Calculated properties

PET-OMat-S+D3(BJ) (machine-learned potential) predicts that half-Heusler CoTiAs (F$\bar{4}$3m, #216) has a cell volume (12 atoms) of 170.0 Å³.

DFT-r2SCAN predicts that Sc2ZnAl (P4/mmm) has a unit cell volume of 75.43 Å³ and a number of atoms in the cell of 4.

DFT-r2SCAN gives Cu$_{4}$SnGe (copper tin germanide) (Cmcm, #63) a volume of the conventional unit cell of 345.4 Å³, a number of atoms in the cell of 24 and a volume per atom of 14.39 Å³.

SevenNet-0 (machine-learned potential) predicts that CoPdNi4 (Cmmm) has a cell volume V (12 atoms) of 139.9 Å³.

MACE-MPA-0 (machine-learned potential) predicts that Pb$_{3}$CdSnS$_{5}$ (lead cadmium tin sulfide) (R3m, #160) has a unit cell volume (hexagonal axes, Z = 3) of 758.8 Å³.

DFT-r2SCAN predicts that HgCuTeI (Pna2$_{1}$, #33) has a volume of the conventional unit cell of 507.2 Å³ and a number of formula units Z of 4.

PBE+D3(BJ) gives TaZrS4 (P-6m2) a unit cell volume of 120.5 Å³, a number of formula units Z of 1 and a volume per atom of 20.08 Å³.

DFT-r2SCAN gives hemimorphite (Zn$_{4}$Si$_{2}$O$_{7}$(OH)$_{2}$·H$_{2}$O) a cell volume V (40 atoms) of 459.6 Å³.

vdW-DF-cx predicts that α-SnS (Pnma) has a unit cell volume of 195.2 Å³ and a number of atoms in the cell of 8.

DFT-PBE gives HfZr$_{2}$TiO$_{8}$ (hafnium zirconium titanium oxide) (C222, #21) a unit cell volume of 330.6 Å³ and a number of formula units Z of 2.

HISS+SOC predicts that SrAg (R-3m) has a conventional cell volume (hexagonal axes, 12 atoms) of 455.4 Å³.

DFT-r2SCAN gives Pb$_{2}$Ag$_{2}$BrCl$_{5}$ (Cm, #8) a conventional cell volume of 659.2 Å³ and a number of formula units Z of 2.